DFT results

InSbSe (Pm) by r2SCAN+rVV10 and r2SCAN -> longitudinal e_max 0.26 C/m2, maximum longitudinal piezoelectric coefficient d33* 10.3 pC/N, maximum shear piezoelectric charge constant 9.9 pC/N, abs(dh) 10.4 pC/N, maximum longitudinal piezoelectric voltage coefficient g33* 133 mV m/N, max. coupling kt² 3.3 %
triclinic Bi2MnGaO6 (P1) by r2SCAN+U and HSE06 -> longitudinal e_max 4.55 C/m2, maximum longitudinal piezoelectric coefficient d33* 59.4 pC/N, maximum shear piezoelectric charge constant 100 pC/N, abs(dh) 31.8 pC/N, maximum longitudinal piezoelectric voltage coefficient g33* 152 mV m/N, max. coupling kt² 35.7 %
monoclinic CuGaTeS (Cc) by r²SCAN -> longitudinal e_max 0.19 C/m2, maximum longitudinal piezoelectric coefficient d33* 1.7 pC/N, maximum shear piezoelectric charge constant 2.3 pC/N, abs(dh) 1.2 pC/N, maximum longitudinal piezoelectric voltage coefficient g33* 16.0 mV m/N, max. coupling kt² 0.3 %
rhombohedral ZnGa4As4S (R3m) by r²SCAN -> longitudinal e_max 0.24 C/m2, maximum longitudinal piezoelectric coefficient d33* 2.0 pC/N, maximum shear piezoelectric charge constant 3.5 pC/N, abs(dh) 0.5 pC/N, maximum longitudinal piezoelectric voltage coefficient g33* 18.1 mV m/N, max. coupling kt² 0.3 %
tetragonal AgGaGeO4 (I-4) by r²SCAN -> longitudinal e_max 0.37 C/m2, maximum longitudinal piezoelectric coefficient d33* 7.1 pC/N, maximum shear piezoelectric charge constant 17.0 pC/N, abs(dh) 0.0 pC/N, maximum longitudinal piezoelectric voltage coefficient g33* 103 mV m/N, max. coupling kt² 1.9 %
NiMnTeO6 (P42nm) by r2SCAN+U and HSE06 -> longitudinal e_max 0.13 C/m2, maximum longitudinal piezoelectric coefficient d33* 0.6 pC/N, maximum shear piezoelectric charge constant 0.7 pC/N, abs(dh) 0.3 pC/N, maximum longitudinal piezoelectric voltage coefficient g33* 4.9 mV m/N, max. coupling kt² 0.0 %
CrTiWO6 (P42nm) by r2SCAN+U and HSE06 -> longitudinal e_max 0.60 C/m2, maximum longitudinal piezoelectric coefficient d33* 1.1 pC/N, maximum shear piezoelectric charge constant 1.4 pC/N, abs(dh) 1.9 pC/N, maximum longitudinal piezoelectric voltage coefficient g33* 3.7 mV m/N, max. coupling kt² 0.3 %
MgRhF6 (P312) by r2SCAN and HSE06 -> longitudinal e_max 0.14 C/m2, maximum longitudinal piezoelectric coefficient d33* 3.1 pC/N, maximum shear piezoelectric charge constant 8.3 pC/N, abs(dh) 0.0 pC/N, maximum longitudinal piezoelectric voltage coefficient g33* 61.5 mV m/N, max. coupling kt² 0.4 %
tetragonal LaYZn2As2O2 (P4mm) by r²SCAN -> longitudinal e_max 0.90 C/m2, maximum longitudinal piezoelectric coefficient d33* 22.8 pC/N, maximum shear piezoelectric charge constant 58.0 pC/N, abs(dh) 2.3 pC/N, maximum longitudinal piezoelectric voltage coefficient g33* 89.7 mV m/N, max. coupling kt² 3.1 %
monoclinic SnSbF5 (Cc) by r²SCAN -> longitudinal e_max 3.20 C/m2, maximum longitudinal piezoelectric coefficient d33* 53.2 pC/N, maximum shear piezoelectric charge constant 74.2 pC/N, abs(dh) 34.3 pC/N, maximum longitudinal piezoelectric voltage coefficient g33* 386 mV m/N, max. coupling kt² 26.7 %
wurtzite ZnS (P63mc) by r²SCAN -> longitudinal e_max 0.17 C/m2, maximum longitudinal piezoelectric coefficient d33* 1.9 pC/N, maximum shear piezoelectric charge constant 3.7 pC/N, abs(dh) 0.6 pC/N, maximum longitudinal piezoelectric voltage coefficient g33* 23.9 mV m/N, max. coupling kt² 0.3 %
orthorhombic K(NH3)2NH2 (C222_1) by r2SCAN+rVV10 and r2SCAN -> longitudinal e_max 0.04 C/m2, maximum longitudinal piezoelectric coefficient d33* 2.1 pC/N, maximum shear piezoelectric charge constant 8.3 pC/N, abs(dh) 0.0 pC/N, maximum longitudinal piezoelectric voltage coefficient g33* 42.1 mV m/N, max. coupling kt² 0.1 %
rhombohedral CsBrO3 (R3m) by r²SCAN -> longitudinal e_max 0.33 C/m2, maximum longitudinal piezoelectric coefficient d33* 13.9 pC/N, maximum shear piezoelectric charge constant 25.4 pC/N, abs(dh) 10.7 pC/N, maximum longitudinal piezoelectric voltage coefficient g33* 264 mV m/N, max. coupling kt² 7.2 %
tetragonal BiMgO2F (P4mm) by r²SCAN -> longitudinal e_max 1.19 C/m2, maximum longitudinal piezoelectric coefficient d33* 26.8 pC/N, maximum shear piezoelectric charge constant 50.8 pC/N, abs(dh) 18.5 pC/N, maximum longitudinal piezoelectric voltage coefficient g33* 372 mV m/N, max. coupling kt² 31.5 %
half-Heusler HfRhSb (F-43m) by r²SCAN -> longitudinal e_max 0.27 C/m2, maximum longitudinal piezoelectric coefficient d33* 1.8 pC/N, maximum shear piezoelectric charge constant 3.1 pC/N, abs(dh) 0.0 pC/N, maximum longitudinal piezoelectric voltage coefficient g33* 9.7 mV m/N, max. coupling kt² 0.2 %
trigonal W3MoTe4Se4 (P3m1) by r2SCAN+rVV10 and r2SCAN -> longitudinal e_max 0.05 C/m2, maximum longitudinal piezoelectric coefficient d33* 0.4 pC/N, maximum shear piezoelectric charge constant 0.8 pC/N, abs(dh) 0.1 pC/N, maximum longitudinal piezoelectric voltage coefficient g33* 2.4 mV m/N, max. coupling kt² 0.0 %